Computed values

At the r²SCAN level, C3 Nb2 P3 Zr4 [C2/c] shows an energy above hull of 34 meV/atom, a cohesive energy of 6.85 eV/atom, a states at Fermi level of 0.28 per eV per atom, an unenhanced Sommerfeld coefficient of 7.9 mJ/(mol K²) and a density of 6.27 g/cm³.
At the r²SCAN level, B1 Ca1 Ni2 [P6$_2$22] shows an energy above hull of 83 meV/atom, a cohesive energy of 4.66 eV/atom, a states at Fermi level of 0.49 per eV per atom, an unenhanced Sommerfeld coefficient of 4.64 mJ/(mol K²) and a density of 5.29 g/cm³.
At the r2SCAN+U level, Ca1 Cu3 Mn3 O12 Ru1 [R$\bar{3}$] shows an energy above hull of 15 meV/atom, a states at Fermi level of 0.20 per eV per atom, an unenhanced Sommerfeld coefficient of 9.2 mJ/(mol K²) and a density of 5.88 g/cm³.
According to r²SCAN, Ba1 Ca1 Sn3 [Cmce] has an energy above hull of 12 meV/atom, a cohesive energy of 3.49 eV/atom, a states at Fermi level of 0.13 per eV per atom, an unenhanced Sommerfeld coefficient of 1.50 mJ/(mol K²), a density of 5.34 g/cm³ and a formation energy with spin-orbit coupling of -0.707 eV/atom.
At the r²SCAN level, Al1 Ga2 Ge2 Rh1 Sc3 [Amm2] shows an energy above hull of 0.0 meV/atom, a cohesive energy of 4.72 eV/atom, a states at Fermi level of 0.28 per eV per atom, an unenhanced Sommerfeld coefficient of 5.94 mJ/(mol K²) and a density of 5.88 g/cm³.
At the r²SCAN level, La1 Pd3 Zn9 [C2/m] shows an energy above hull of 68 meV/atom, a cohesive energy of 2.67 eV/atom, a states at Fermi level of 0.46 per eV per atom, an unenhanced Sommerfeld coefficient of 14.0 mJ/(mol K²) and a density of 8.31 g/cm³.
According to r2SCAN+rVV10, Ba1 Bi1 Sb1 [P2$_1$/m] has an energy above hull of 0.0 meV/atom, a cohesive energy of 3.39 eV/atom, a states at Fermi level of 0.12 per eV per atom, an unenhanced Sommerfeld coefficient of 0.84 mJ/(mol K²), a density of 7.14 g/cm³ and a formation energy with spin-orbit coupling of -0.874 eV/atom.
At the r²SCAN level, Al2 Cu4 La1 Mg1 [R$\bar{3}$m] shows an energy above hull of 96 meV/atom, a cohesive energy of 3.78 eV/atom, a states at Fermi level of 0.67 per eV per atom, an unenhanced Sommerfeld coefficient of 12.64 mJ/(mol K²) and a density of 5.68 g/cm³.
At the r2SCAN+rVV10 level, I1 Te2 W1 [Pmmn] shows an energy above hull of 74 meV/atom, a cohesive energy of 3.78 eV/atom, a states at Fermi level of 0.36 per eV per atom, an unenhanced Sommerfeld coefficient of 3.36 mJ/(mol K²), a density of 7.91 g/cm³ and a formation energy with spin-orbit coupling of -0.059 eV/atom.
At the r²SCAN level, Ge4 Ir2 Y3 [C2/m] shows an energy above hull of 78 meV/atom, a cohesive energy of 5.56 eV/atom, a states at Fermi level of 0.25 per eV per atom, an unenhanced Sommerfeld coefficient of 5.31 mJ/(mol K²), a density of 8.70 g/cm³ and a formation energy with spin-orbit coupling of -0.871 eV/atom.
According to r²SCAN, La3 N2 Se1 [P$\bar{3}$m1] has an energy above hull of 0.0 meV/atom, a cohesive energy of 5.76 eV/atom, a states at Fermi level of 0.23 per eV per atom, an unenhanced Sommerfeld coefficient of 3.18 mJ/(mol K²) and a density of 6.74 g/cm³.
According to r²SCAN, Co3 La8 Zn2 [P2/m] has an energy above hull of 117 meV/atom, a cohesive energy of 3.77 eV/atom, a states at Fermi level of 0.67 per eV per atom, an unenhanced Sommerfeld coefficient of 20.7 mJ/(mol K²) and a density of 6.18 g/cm³.
According to r²SCAN, Al1 Fe3 Ni4 [I4/mmm] has an energy above hull of 39 meV/atom, a cohesive energy of 4.74 eV/atom, a states at Fermi level of 0.47 per eV per atom, an unenhanced Sommerfeld coefficient of 8.88 mJ/(mol K²) and a density of 7.82 g/cm³.
At the r²SCAN level, As1 Pt8 Y2 [Amm2] shows an energy above hull of 24 meV/atom, a cohesive energy of 5.99 eV/atom, a states at Fermi level of 0.40 per eV per atom, an unenhanced Sommerfeld coefficient of 10.4 mJ/(mol K²), a density of 14.86 g/cm³ and a formation energy with spin-orbit coupling of -0.822 eV/atom.
At the r²SCAN level, Al11 Fe1 La1 [C2/m] shows an energy above hull of 31 meV/atom, a cohesive energy of 3.89 eV/atom, a states at Fermi level of 0.40 per eV per atom, an unenhanced Sommerfeld coefficient of 12.1 mJ/(mol K²) and a density of 3.71 g/cm³.
At the r²SCAN level, CsPdF6 [R-3m] shows an energy above hull of 8 meV/atom, a cohesive energy of 3.05 eV/atom, a states at Fermi level of 0.96 per eV per atom, an unenhanced Sommerfeld coefficient of 18.08 mJ/(mol K²) and a density of 4.08 g/cm³.
At the r²SCAN level, Al1 In2 Ir2 Ni1 Ti3 [Amm2] shows an energy above hull of 31 meV/atom, a cohesive energy of 5.26 eV/atom, a states at Fermi level of 0.20 per eV per atom, an unenhanced Sommerfeld coefficient of 4.14 mJ/(mol K²), a density of 9.79 g/cm³ and a formation energy with spin-orbit coupling of -0.664 eV/atom.
According to r²SCAN, Mg2Ni4ZnGe3 [P-4m2] has an energy above hull of 105 meV/atom, a cohesive energy of 3.74 eV/atom, a states at Fermi level of 0.53 per eV per atom, an unenhanced Sommerfeld coefficient of 12.5 mJ/(mol K²) and a density of 6.45 g/cm³.
At the r²SCAN level, Ru1 Sc1 Si2 Y1 [I$\bar{4}$m2] shows an energy above hull of 102 meV/atom, a cohesive energy of 5.60 eV/atom, a states at Fermi level of 0.40 per eV per atom, an unenhanced Sommerfeld coefficient of 4.75 mJ/(mol K²) and a density of 5.35 g/cm³.
At the r²SCAN level, Ce2 H9 La2 [I4/mmm] shows an energy above hull of 0.0 meV/atom, a cohesive energy of 3.54 eV/atom, a states at Fermi level of 0.22 per eV per atom, an unenhanced Sommerfeld coefficient of 6.8 mJ/(mol K²) and a density of 5.39 g/cm³.
According to r²SCAN, H4 Mg1 Nd1 Ni4 [Pmn2$_1$] has an energy above hull of 78 meV/atom, a states at Fermi level of 0.20 per eV per atom, an unenhanced Sommerfeld coefficient of 4.6 mJ/(mol K²), a density of 6.74 g/cm³ and a net moment without 4f moments of 0.00 μB per formula unit.
At the r²SCAN level, Zr2Ni2In [P4/mbm] shows an energy above hull of 0.0 meV/atom, a cohesive energy of 5.16 eV/atom, a states at Fermi level of 0.56 per eV per atom, an unenhanced Sommerfeld coefficient of 6.60 mJ/(mol K²) and a density of 8.04 g/cm³.
According to r²SCAN, Al2 Au2 Ba1 [I4/mmm] has an energy above hull of 24 meV/atom, a cohesive energy of 3.88 eV/atom, a states at Fermi level of 0.53 per eV per atom, an unenhanced Sommerfeld coefficient of 6.20 mJ/(mol K²), a density of 8.29 g/cm³ and a formation energy with spin-orbit coupling of -0.692 eV/atom.
At the r2SCAN+U level, Fe3 O24 P6 Ti1 [R3] shows an energy above hull of 157 meV/atom, a states at Fermi level of 0.25 per eV per atom, an unenhanced Sommerfeld coefficient of 20.1 mJ/(mol K²) and a density of 2.77 g/cm³.